Calculated properties

Cu2O(SeO3) [Cc]
functional: r2SCAN+U
remark: not an altermagnet, but too close in energy to one to be ranked
maximum spin polarization of the current over all directions: 0.00 %
maximum altermagnetic spin splitting: 0.00 eV
mean altermagnetic band splitting: 0.000 eV